Zn<sub>2</sub>Pd<sub>5</sub>Sb (space group Fmm2, no. 42), 121Sb Mössbauer spectrum; r2SCAN; δ<sub>IS</sub> (Sb, rel. to InSb) 1.38 mm/s; nuclear quadrupole coupling constant of antimony -0.45 mm/s; EFG tensor eigenvalue V<sub>zz</sub> for Sb 1.02 ×10²¹ V/m²; Sb-site field-gradient asymmetry parameter 0.91
ScBa<sub>2</sub>Sb<sub>2</sub> (space group Ibam, no. 72), 121Sb Mössbauer spectrum; r2SCAN+rVV10; δ<sub>IS</sub> (Sb, rel. to InSb) 1.33 mm/s; nuclear quadrupole coupling constant of antimony -3.49 mm/s; EFG tensor eigenvalue V<sub>zz</sub> for Sb 7.97 ×10²¹ V/m²; Sb-site field-gradient asymmetry parameter 0.24
C<sub>12</sub>H<sub>10</sub>Br<sub>3</sub>N<sub>2</sub>Sb (space group P-1, no. 2), 121Sb Mössbauer spectrum; r2SCAN+rVV10; δ<sub>IS</sub> (Sb, rel. to InSb) -8.66 mm/s; nuclear quadrupole coupling constant of antimony 5.80 mm/s; EFG tensor eigenvalue V<sub>zz</sub> for Sb 13.2 ×10²¹ V/m²; Sb-site field-gradient asymmetry parameter 0.99
ScLi<sub>4</sub>SbO<sub>6</sub> (space group C2, no. 5), 121Sb Mössbauer spectrum; r2SCAN; δ<sub>IS</sub> (Sb, rel. to InSb) 8.03 mm/s; nuclear quadrupole coupling constant of antimony 0.55 mm/s; EFG tensor eigenvalue V<sub>zz</sub> for Sb -1.25 ×10²¹ V/m²; Sb-site field-gradient asymmetry parameter 0.71
Ca4GeSb (space group P4/mmm), 121Sb Mössbauer spectrum; r2SCAN; δ<sub>IS</sub> (Sb, rel. to InSb) 1.82 mm/s; nuclear quadrupole coupling constant of antimony -0.18 mm/s; EFG tensor eigenvalue V<sub>zz</sub> for Sb 0.40 ×10²¹ V/m²; Sb-site field-gradient asymmetry parameter 0.00
SbO<sub>2</sub>F (space group Cc, no. 9), 121Sb Mössbauer spectrum; r2SCAN; δ<sub>IS</sub> (Sb, rel. to InSb) 8.24 mm/s; nuclear quadrupole coupling constant of antimony 6.63 mm/s; EFG tensor eigenvalue V<sub>zz</sub> for Sb -15.1 ×10²¹ V/m²; Sb-site field-gradient asymmetry parameter 0.94
Sn<sub>2</sub>Au<sub>3</sub>Sb<sub>2</sub> (space group C2/m, no. 12), 121Sb Mössbauer spectrum; r2SCAN+rVV10; δ<sub>IS</sub> (Sb, rel. to InSb) -1.64 mm/s; nuclear quadrupole coupling constant of antimony 5.60 mm/s; EFG tensor eigenvalue V<sub>zz</sub> for Sb -12.8 ×10²¹ V/m²; Sb-site field-gradient asymmetry parameter 0.83
TiSb<sub>2</sub> (space group I4/mcm, no. 140), 121Sb Mössbauer spectrum; r2SCAN; δ<sub>IS</sub> (Sb, rel. to InSb) -0.44 mm/s; nuclear quadrupole coupling constant of antimony 8.49 mm/s; EFG tensor eigenvalue V<sub>zz</sub> for Sb -19.4 ×10²¹ V/m²; Sb-site field-gradient asymmetry parameter 0.37
SbAsS<sub>3</sub> (space group Pnma, no. 62), 121Sb Mössbauer spectrum; r2SCAN+rVV10; δ<sub>IS</sub> (Sb, rel. to InSb) -5.58 mm/s; nuclear quadrupole coupling constant of antimony 8.17 mm/s; EFG tensor eigenvalue V<sub>zz</sub> for Sb -18.6 ×10²¹ V/m²; Sb-site field-gradient asymmetry parameter 0.48
Ni<sub>2</sub>ZnSbO<sub>6</sub> (space group R3, no. 146), 121Sb Mössbauer spectrum; r2SCAN; δ<sub>IS</sub> (Sb, rel. to InSb) 7.10 mm/s; nuclear quadrupole coupling constant of antimony -2.26 mm/s; EFG tensor eigenvalue V<sub>zz</sub> for Sb 5.16 ×10²¹ V/m²; Sb-site field-gradient asymmetry parameter 0.38
ordered K<sub>0.5</sub>Li<sub>0.5</sub>SbSe<sub>2</sub> (space group Cmcm, no. 63), 121Sb Mössbauer spectrum; r2SCAN+rVV10; δ<sub>IS</sub> (Sb, rel. to InSb) -7.53 mm/s; nuclear quadrupole coupling constant of antimony -0.77 mm/s; EFG tensor eigenvalue V<sub>zz</sub> for Sb 1.75 ×10²¹ V/m²; Sb-site field-gradient asymmetry parameter 0.46
NiZr<sub>2</sub>Sb (space group P2<sub>1</sub>/m, no. 11), 121Sb Mössbauer spectrum; r2SCAN; δ<sub>IS</sub> (Sb, rel. to InSb) 2.24 mm/s; nuclear quadrupole coupling constant of antimony 1.00 mm/s; EFG tensor eigenvalue V<sub>zz</sub> for Sb -2.28 ×10²¹ V/m²; Sb-site field-gradient asymmetry parameter 0.85
La<sub>6</sub>SbS<sub>5</sub> (space group C2/m, no. 12), 121Sb Mössbauer spectrum; r2SCAN+rVV10; δ<sub>IS</sub> (Sb, rel. to InSb) 1.16 mm/s; nuclear quadrupole coupling constant of antimony 0.25 mm/s; EFG tensor eigenvalue V<sub>zz</sub> for Sb -0.57 ×10²¹ V/m²; Sb-site field-gradient asymmetry parameter 0.27
CrY<sub>6</sub>Sb<sub>2</sub> (space group P-62m, no. 189), 121Sb Mössbauer spectrum; r2SCAN+rVV10; δ<sub>IS</sub> (Sb, rel. to InSb) 1.74 mm/s; Sb-site field-gradient asymmetry parameter 0.00
Sr<sub>2</sub>BaNa<sub>3</sub>Sb<sub>2</sub>As (space group Amm2, no. 38), 121Sb Mössbauer spectrum; r2SCAN+rVV10; δ<sub>IS</sub> (Sb, rel. to InSb) 1.42 mm/s; nuclear quadrupole coupling constant of antimony 1.46 mm/s; EFG tensor eigenvalue V<sub>zz</sub> for Sb -3.33 ×10²¹ V/m²; Sb-site field-gradient asymmetry parameter 0.93
ZnBa<sub>2</sub>Sb<sub>2</sub> (space group Ibam, no. 72), 121Sb Mössbauer spectrum; r2SCAN+rVV10; δ<sub>IS</sub> (Sb, rel. to InSb) 1.03 mm/s; nuclear quadrupole coupling constant of antimony 6.52 mm/s; EFG tensor eigenvalue V<sub>zz</sub> for Sb -14.9 ×10²¹ V/m²; Sb-site field-gradient asymmetry parameter 0.13
SrSb (space group P6<sub>3</sub>/mmc, no. 194), 121Sb Mössbauer spectrum; r2SCAN+rVV10; δ<sub>IS</sub> (Sb, rel. to InSb) 0.17 mm/s; nuclear quadrupole coupling constant of antimony -22.23 mm/s; EFG tensor eigenvalue V<sub>zz</sub> for Sb 50.7 ×10²¹ V/m²; Sb-site field-gradient asymmetry parameter 0.00
AlNb<sub>5</sub>Sb<sub>2</sub> (space group I4/mcm, no. 140), 121Sb Mössbauer spectrum; r2SCAN; δ<sub>IS</sub> (Sb, rel. to InSb) 2.64 mm/s; nuclear quadrupole coupling constant of antimony -6.44 mm/s; EFG tensor eigenvalue V<sub>zz</sub> for Sb 14.7 ×10²¹ V/m²; Sb-site field-gradient asymmetry parameter 0.38
ZrTiSb (space group I4/mmm), 121Sb Mössbauer spectrum; r2SCAN; δ<sub>IS</sub> (Sb, rel. to InSb) 2.46 mm/s; nuclear quadrupole coupling constant of antimony -0.53 mm/s; EFG tensor eigenvalue V<sub>zz</sub> for Sb 1.21 ×10²¹ V/m²
Mn<sub>2</sub>CaSb<sub>2</sub> (space group P-3m1, no. 164), 121Sb Mössbauer spectrum; r2SCAN+rVV10; δ<sub>IS</sub> (Sb, rel. to InSb) 1.66 mm/s; nuclear quadrupole coupling constant of antimony 0.27 mm/s; EFG tensor eigenvalue V<sub>zz</sub> for Sb -0.61 ×10²¹ V/m²; Sb-site field-gradient asymmetry parameter 0.00
Bi<sub>2</sub>AuPt<sub>7</sub>Sb<sub>2</sub> (space group I4/mmm, no. 139), 121Sb Mössbauer spectrum; r2SCAN; δ<sub>IS</sub> (Sb, rel. to InSb) 0.51 mm/s; nuclear quadrupole coupling constant of antimony 8.53 mm/s; EFG tensor eigenvalue V<sub>zz</sub> for Sb -19.5 ×10²¹ V/m²; Sb-site field-gradient asymmetry parameter 0.00
Ru<sub>4</sub>LaSb<sub>12</sub> (space group Im-3, no. 204), 121Sb Mössbauer spectrum; r2SCAN; δ<sub>IS</sub> (Sb, rel. to InSb) -0.26 mm/s; nuclear quadrupole coupling constant of antimony 8.44 mm/s; EFG tensor eigenvalue V<sub>zz</sub> for Sb -19.3 ×10²¹ V/m²; Sb-site field-gradient asymmetry parameter 0.39
PdRhLaSbAs (space group P4/nmm, no. 129), 121Sb Mössbauer spectrum; r2SCAN; δ<sub>IS</sub> (Sb, rel. to InSb) 1.01 mm/s; nuclear quadrupole coupling constant of antimony 7.18 mm/s; EFG tensor eigenvalue V<sub>zz</sub> for Sb -16.4 ×10²¹ V/m²; Sb-site field-gradient asymmetry parameter 0.00
BaSbO<sub>2</sub>F (space group Cmcm, no. 63), 121Sb Mössbauer spectrum; r2SCAN; δ<sub>IS</sub> (Sb, rel. to InSb) -1.04 mm/s; nuclear quadrupole coupling constant of antimony 15.18 mm/s; EFG tensor eigenvalue V<sub>zz</sub> for Sb -34.6 ×10²¹ V/m²; Sb-site field-gradient asymmetry parameter 0.22